AuCu₂Sn₃ (Cm) by r2SCAN -> volume of the conventional unit cell (24 atoms) 482.5 Å³
Mo₂Se₃Te (Imm2) by r2SCAN+D3(BJ) -> cell volume V 521.4 Å³, number of atoms in the cell 24
Mo3WTe8 (Imm2) by rev-vdW-DF2 -> conventional cell volume 609.0 Å³, number of atoms in the cell 24
LuNiO₄Sc (I4mm) by PBEsol -> volume of the unit cell (Z = 2) 149.3 Å³, volume per atom 10.66 Å³
CuIn₃Sc₃Si₂ (P-62m) by r2SCAN -> unit-cell volume 172.5 Å³, number of atoms in the cell 9
Al₂Bi₃In₂P (Pmm2) by PET-MAD-S 1.6 (machine-learned potential) -> cell volume V (8 atoms) 253.4 Å³
YInN2 (R-3m) by PBE -> cell volume (hexagonal axes, 12 atoms) 167.5 Å³
Cl₂I₂Re (Fdd2) by r2SCAN+rVV10 -> cell volume V 1185 Å³, number of formula units Z 8
Cd₄CuPt (P4/mmm) by HSE06 -> volume of the unit cell (6 atoms) 128.6 Å³, volume per atom 21.43 Å³
monoclinic Ni₃Ta by r2SCAN -> cell volume V 192.0 Å³, number of atoms in the cell 16, volume per atom 12.00 Å³
Li2Au2SnPbO4 (C2) by PBEsol -> cell volume (20 atoms) 307.5 Å³, volume per atom 15.38 Å³
SrPb3 (Pm-3m) by MACE-MPA-0 (machine-learned potential) -> volume of the conventional unit cell 128.5 Å³, number of atoms in the cell 4
GaIn₂La (P4/mmm) by r2SCAN -> unit-cell volume 101.7 Å³, number of formula units Z 1, volume per atom 25.42 Å³
Co₄S₃Sb₆Sn₃ (R-3) by r2SCAN -> cell volume V (hexagonal axes, Z = 6) 2042 Å³, volume per atom 21.27 Å³
CdMg3SeTe3 (P4/mmm) by PET-OMat-S (machine-learned potential) -> cell volume 208.1 Å³, number of formula units Z 1
MnP₄Ru (P2/m) by PET-OMat-S (machine-learned potential) -> cell volume V 83.72 Å³, number of formula units Z 1
AgCs₂I₆Pu (C2/m) by r2SCAN+U -> unit cell volume (Z = 2) 904.6 Å³
CdSc2S4 (Fd-3m) by r2SCAN -> unit-cell volume (56 atoms) 1249 Å³
Cd₃Na₂S₃Se (R3m) by PET-OMAD-S (machine-learned potential) -> unit-cell volume (hexagonal axes, 27 atoms) 683.4 Å³
CaIn₆Pt₄ (I-42m) by r2SCAN -> cell volume 488.6 Å³, number of atoms in the cell 22
Ge3Si5 (I-42m) by PBEsol -> unit cell volume (16 atoms) 334.9 Å³, volume per atom 20.93 Å³
Cd₂Te₃Zn (Imm2) by PBEsol -> volume of the unit cell 383.2 Å³, number of atoms in the cell 12
KO₂Y (R-3m) by r2SCAN -> unit cell volume (hexagonal axes, 12 atoms) 192.2 Å³, volume per atom 16.02 Å³
antiperovskite Sc3InC (Pm-3m) by SevenNet-l3i5 (machine-learned potential) -> unit-cell volume (Z = 1) 94.67 Å³